DFT results

| Formula | Symmetry | Case | Method | Calculated band gap [eV] |
|---|---|---|---|---|
| Ga3AlN2P2 | R3m | (11-20) surface, 8.8 Å film | DFT (LDA) | 0.42 |